Computed values

| crystal | space group | system | theory | remark | result | measured |
|---|---|---|---|---|---|---|
| In2Au3 | P-3m1 | (10-11) slab, top layer Au, then AuIn2 | r2SCAN | - | tensile surface stress averaged over directions 0.6 N/m | - |
| Ca4Se2BrCl3 | Cm | - | PBEsol | - | energy of formation -2.3 eV/atom | - |
| Bi2Ga2In5 | Cmce | - | r²SCAN+rVV10 | - | permittivity at 633 nm (ε1) -32; permittivity at 633 nm (ε2) 28 | - |
| ZrMgSb2 | Imm2 | - | r²SCAN+rVV10 | - | field gradient Vzz (Mg) -0.94 ×10²¹ V/m²; field gradient's asymmetry (Mg) 0.73; quadrupole coupling size (Mg) 4.51 MHz; highest NQR line (Mg) 1.25 MHz; field gradient Vzz (Zr) -5.13 ×10²¹ V/m²; field gradient's asymmetry (Zr) 0.45 | - |
| SnZnAsP | I212121 | electrons | HSE06 + SOC | - | Seebeck coefficient at 600 K (doping 1e+18 per cm³) -276 μV/K; Seebeck coefficient at 600 K (doping 1e+19 per cm³) -128 μV/K; Seebeck coefficient at 600 K (doping 1e+20 per cm³) -130 μV/K | - |
| BaCl2·H2O | Pnma | substitutional S impurity at the Cl site (SCl), Wyckoff position 4c at (0.38, 0.25, 0.83) | r²SCAN with HSE06 band edges | further charges may be stable | unpaired electrons (charge +3) 0.00; unpaired electrons (charge +1) 0.00; unpaired electrons (charge 0) 1; unpaired electrons (charge -1) 0.00 | - |
| Sr6Se5S | C2/m | holes | HSE06 + SOC | - | Seebeck coefficient at 300 K (doping 1e+18 per cm³) 503 μV/K; Seebeck coefficient at 300 K (doping 1e+19 per cm³) 307 μV/K; Seebeck coefficient at 300 K (doping 1e+20 per cm³) 131 μV/K; Seebeck coefficient at 300 K (doping 1e+21 per cm³) 39 μV/K | - |
| filled beta-manganese Co2Mo3N | - | - | r2SCAN | - | reflectance (450 nm) 60 %; reflectance (550 nm) 63 %; reflectance (633 nm) 63 %; reflectance (650 nm) 63 % | - |
| SrSnSe3 | Pnma | at 600 K | r²SCAN+rVV10 | - | median speed (heat carriers along the worst direction) 1.6 km/s; median lifetime (heat carriers along the worst direction) 5.2 ps | - |
| Pt3Rh4W2 | C2/m | - | r2SCAN | - | reflectance (450 nm) 66 %; reflectance (550 nm) 67 %; reflectance (633 nm) 68 %; reflectance (650 nm) 68 % | - |
| TaCuRb2Se4 | Fddd | Se vacancy (VSe), growth conditions most conducive to defect formation | r²SCAN+rVV10 with HSE06 band edges | further charges may be stable | formation energy with Fermi level at valence band top (charge +1) 1.51 eV; formation energy with Fermi level at valence band top (charge 0) 2.47 eV | - |
| ZnY3N | Pm-3m | (210) slab, top layer half a layer of YZn, then Y2N | r2SCAN | - | outer atoms move out from slab middle (Zn) -0.53 Å; outer atoms move out from slab middle (Y) -0.20 Å | - |
| half-Heusler IrNbGe | - | - | r2SCAN | without LO-TO splitting | top optical phonon 219 cm-1 | - |
| high-temperature monoclinic bismuth orthophosphate | - | - | r2SCAN | - | energy above hull 0.0 meV/atom; cohesive energy 4.93 eV/atom; density 6.20 g/cm³; formation energy with spin-orbit coupling -1.998 eV/atom | density 6.323 g/cm³; BiPO4 (monoclinic, P21/c): formation enthalpy -1173 kJ/mol |
| CdI2-type vanadous chloride | P-3m1 | temp. 300 K | r²SCAN+U+rVV10 | - | median speed (heat carriers along the worst direction) 1.4 km/s; median lifetime (heat carriers along the worst direction) 20 ps | - |
| InCaKCl4 | I4mm | - | r²SCAN+rVV10 | - | energy of formation -2.1 eV/atom | - |
| diantimony triselenide (Sb2Se3) | C2/m | - | r²SCAN + SOC | The undoped crystal's own electrons and holes change the coefficient by 10 μV/K or more up to 10¹⁸ per cm³ at 600 K and up to 10¹⁹ at 900 K, and the second set's often at heavier doping and lower temperature too. Those values, of which some even have their sign reversed, hang on the gap, and on giving electrons and holes the same relaxation time. r2SCAN usually makes a gap too narrow. HSE06 gives these bands a gap of 0.75 eV | undoped Seebeck coefficient (third, 300 K) 36 μV/K; undoped Seebeck coefficient (third, 600 K) 69 μV/K; undoped Seebeck coefficient (third, 900 K) 77 μV/K | - |
| Sn7Ge4Si | P3m1 | - | PET-OMat-S (machine-learned potential) | without LO-TO splitting | top optical phonon 305 cm-1 | - |
| Zr3Y2O9 | P-1 | - | r2SCAN | without LO-TO splitting | top optical phonon 776 cm-1 | - |
| RhCoZrMg | F-43m | - | r2SCAN | - | unscreened plasma energy of free electrons 3.94 eV; lowest plasmon 14.02 eV; sunlight absorbed by an opaque piece 46 %; daylight through a 10 nm film 25 %; mean interband ε2 from 800 to 2500 nm 25 | - |
| Sn3GeO8 | Pmmm | N substituting for O (site 4 of 4), 1 in 16 | r2SCAN | - | theoretical widest gap near the Fermi level 1.488 eV; theoretical gap between filled and empty levels 1.488 eV | - |
| Nb2WZrN4 | P3m1 | - | PBEsol | - | volume 11 Å³/atom | - |
| BiAuNb | I4/mmm | - | r2SCAN | - | volume 22 Å³/atom | - |
| Sc2BaSi3O10 | P21/m | substitutional N impurity at the O site (NO), 4f site at (0.46, 0.14, 0.17) | r²SCAN with HSE06 band edges | further charges may be stable | transition level above valence band (0/-1) 2.50 eV; transition level below conduction band (0/-1) 4.34 eV | - |
| Cu3Ag2Co3 | P3m1 | - | r2SCAN | - | net moment 0.7 μB/atom | - |
| pyrite-type CdS2 | - | substitutional Br impurity at the S site (BrS) | HSE06 | - | transition level above valence band (+1/0) 0.29 eV; transition level below conduction band (+1/0) 1.91 eV; transition level above valence band (0/-1) 0.57 eV; transition level below conduction band (0/-1) 1.63 eV | - |
| YSbV2O8 | I-4m2 | - | HSE06 | - | energy of formation -2.5 eV/atom | - |
| KCu7CdO8Se2Cl9 | P63/mmc | - | r²SCAN+U | - | Curie Weiss temperature -28 K | - |
| P-3m1 Pr2O3(0001) on I-42d CuInS2(101) | - | - | r²SCAN+rVV10 | - | work of separation 0.793 J/m²; shortest distance across 2.11 Å; interface dipole -0.875 eV | - |
| CdHgS2 | R-3m | - | HSE12s+SOC | - | volume 21 Å³/atom | - |
| pyrite-type osmium ditelluride | - | - | PBEsol | - | energy of formation -0.1 eV/atom | - |
| B2SO6 | Ibam | - | r2SCAN | - | elastic constant (C44) 73.2 GPa; elastic constant (C55) 22.8 GPa; elastic constant (C66) 61.3 GPa | - |